1. PbMg₂N₂ in No. 164: B3LYP (remark: doubtful: the step to a band edge, which was taken from another method's bands, may not hold here) calculated band gap 1.01 eV
2. Pb₂ThSi₂O₈ in No. 143: DFT-r2SCAN electronic permittivity by r2SCAN 3.90
3. ZrCuSiAs-type LaZnAsO in P4/nmm, gap: G0W0, wavelength: 808, thickness: 500: DFT-r2SCAN calculated Kane energy of the transition across the least direct gap 0.00 eV
4. LiPt₃Cd₂H in No. 123: DFT-r2SCAN magnetic moment 0.00 μB/atom
5. WMo₂S₃Se₃ in No. 8, ultrathin sheet, 1 layer: PET-OMAD-S+D3(BJ) (machine-learned potential) cleavage energy 0.86 J/m2
6. Cs₃Ag₂Pb₂Cl₉ in No. 64: DFT-r2SCAN magnetic moment 0.00 μB/atom
7. LiCoO2 in P21/m, no spin: DFT-r2SCAN density 5.11 g/cm³, cohesive energy 4.71 eV/atom [measured: LiCoO2 (α-NaFeO2 type, R-3m): density = 5.1 g/cm³ (theoretical (X-ray) density)]
8. BaSrSn in P4/nmm: DFT-HSE06 calculated band gap 0.45 eV